Computed values

r2SCAN predicts that YRhAl4 [Cmcm] has a field gradient Vzz (Y) of 5.32 ×10²¹ V/m², a field gradient's asymmetry (Y) of 0.04, a field gradient Vzz (Rh) of 4.51 ×10²¹ V/m² and a field gradient's asymmetry (Rh) of 0.44.
r2SCAN+rVV10 gives monoclinic C₁₃H₁₄CdCl₂N₂ [P2/c] a field gradient Vzz (N) of -6.02 ×10²¹ V/m², a field gradient's asymmetry (N) of 0.40, a quadrupole coupling size (N) of 2.98 MHz, a highest NQR line (N) of 2.53 MHz, a field gradient Vzz (Cd) of -9.68 ×10²¹ V/m² and a field gradient's asymmetry (Cd) of 0.58.